Calculated properties

crystal	symmetry	theory	unscreened plasma energy of the conduction electrons [eV]	ħω of the lowest plasmon [eV]	width of the transparent region above the plasmon frequency [eV]	opaque-surface solar absorptance α_sol [%]	luminous transmittance of a 10 nm thick film [%]	bandwidth of hyperbolic dispersion [eV]
LiYbGaF6	P-31c	r2SCAN	0.90	0.72	2.75	94	99	0.00